compound, symmetry, system, functional, remark, highest phonon wavenumber at q = 0 (without LO–TO splitting) [cm-1]
AuAsCO, "P21/m, #11", -, r²SCAN+D3(BJ), without LO-TO splitting, 1992
Mo2RuAl3, "P63/mmc, #194", -, MACE-MPA-0 (machine-learned potential), without LO-TO splitting, 397
GaCr3S5, "P1, #1", -, DFT-r2SCAN, has imaginary modes; without LO-TO splitting, 384
ordered AgAlS0.5Se1.5, "C2, #5", +2.4% uniaxial strain along [100], DFT-PBEsol, without LO-TO splitting, 402
Ti3GaB4, "Pmmm, #47", -, PET-OMAD-S (machine-learned potential), without LO-TO splitting, 884
Li2CuO2, Immm, -, DFT-r2SCAN, without LO-TO splitting, 631
Ga(SO4)F, P-1, -, DFT-r2SCAN, without LO-TO splitting, 1205
Pt2CuGa, "Pmmm, #47", -, MACE-MPA-0 (machine-learned potential), without LO-TO splitting, 191
In4BiAs2, P1, -, PET-OMat-S (machine-learned potential), without LO-TO splitting, 202
MgZn5CdS7, "Cm, #8", -, DFT-HSE06, without LO-TO splitting, 375
Zn9Li, "P4/mmm, #123", -, DFT-r2SCAN, without LO-TO splitting, 327
ordered Cs1.5Rb0.5Te, "P-4m2, #115", "+1.5% biaxial strain in the (001) plane, other dimensions held", DFT-HSE06, without LO-TO splitting, 73
Zn4S3Se, P-4m2, -, DFT-PBEsol, without LO-TO splitting, 326
Lu4Sn3PbO14, R-3m, -, MACE-MPA-0 (machine-learned potential), without LO-TO splitting, 721
ScZrMn4, F-43m, -, DFT-HSE06, doubtful; without LO-TO splitting, 315
FeCo7, "Fmmm, #69", -, MEAM (force field), without LO-TO splitting, 306